Simulation summary

| crystal | space group | case | theory | remark | result |
|---|---|---|---|---|---|
| tetragonal In₂NiRh | P4/mmm, tetragonal | - | DFT-r2SCAN | - | Fermi-level DOS projected onto Ni 3d orbitals (per eV per Ni atom) 0.59; Fermi-level DOS projected onto Rh 4d orbitals (per eV per Rh atom) 0.73; Fermi-level DOS projected onto In 5s orbitals (per eV per In atom) 0.040; Fermi-level DOS projected onto In 5p orbitals (per eV per In atom) 0.23 |
| 3R-Se₂W | - | absolute temperature 600 K | r2SCAN+rVV10 | - | median phonon group velocity (heat-carrying modes, minimum-κ direction) 1.1 km s⁻¹; median phonon lifetime (heat-carrying modes, minimum-κ direction) 49 ps |
| Ge5Si3 | Pm | - | MACE-MPA-0 (machine-learned potential) | - | mean atomic volume 22.2 Å^3/atom |
| monoclinic Li₂NpS₄Sc | P2/m, monoclinic | - | DFT-r2SCAN | - | total magnetic moment per atom 0.50 μ_B/atom |
| tetragonal AlIn₃Sb₄ | I4̄2m, tetragonal | - | r2SCAN + SOC | The undoped crystal's own electrons and holes change the coefficient by 10 μV/K or more up to 10¹⁸ per cm³ at 600 K and up to 10¹⁹ at 900 K, and the second set's often at heavier doping and lower temperature too. Those values, of which some even have their sign reversed, hang on the gap, and on giving electrons and holes the same relaxation time. r2SCAN usually makes a gap too narrow. HSE06 gives these bands a gap of 0.64 eV | S_undoped(300 K) -515 μV/K; S_undoped(600 K) -254 μV/K; S_undoped(900 K) -195 μV/K |
| CuInSeS | Cc | - | DFT-r2SCAN | - | band gap pressure coefficient 37.8 meV/GPa; calculated band gap volume deformation potential -2.53 eV; calculated direct-gap volume deformation potential aV -2.53 eV; B 67.0 GPa |
| orthorhombic CaGe₃Ni | Cmmm, orthorhombic | - | DFT-r2SCAN | - | mean atomic volume 18.4 Å^3/atom |
| tetragonal HgPdSe₄Tl₄ | I4̄, tetragonal | - | r2SCAN+rVV10 | - | D_calc 8.49 g cm⁻³; signed distance to the hull of all other phases (positive above) 83 meV per atom; crystal binding energy relative to isolated atoms 2.86 eV/atom |
| orthorhombic AsAu₃Sr₂ | Fmmm, orthorhombic | - | DFT-r2SCAN | - | plasma frequency ωp 3.10 eV; √⟨v_F²⟩ 5.32 ×10⁵ m/s; interconnect figure of merit ρλ 33.4 ×10⁻¹⁶ Ω m²; ωp,min 0.88 eV; maximum plasma energy ħω_p 3.83 eV; ρλ product along the best axis 21.7 ×10⁻¹⁶ Ω m² |
| B19 MoRh | - | uniaxially strained by -1.2% along [010] | HISS | - | lowest optical phonon frequency at Γ (imaginary shown as negative) -110.2 cm⁻¹ |
| tetragonal In₄Mg₂Sr | I4/mmm, tetragonal | - | DFT-r2SCAN | - | elastic stiffness constant C11 50.6 GPa; elastic stiffness constant C12 44.8 GPa; elastic stiffness constant C13 28.7 GPa; elastic stiffness constant C33 68.2 GPa; elastic stiffness constant C44 15.7 GPa; elastic stiffness constant C66 15.5 GPa |
| rhombohedral Ba₂O₈Pt₃ | R3̄m, rhombohedral | absolute temperature 300 K | DFT-r2SCAN | - | κL ∥ a (within one 100 nm grain) 8.5 W m⁻¹ K⁻¹; intragrain lattice thermal conductivity along b for a grain size of 100 nm 8.5 W m⁻¹ K⁻¹; c-axis κph within one 100 nm crystallite 4.4 W m⁻¹ K⁻¹ |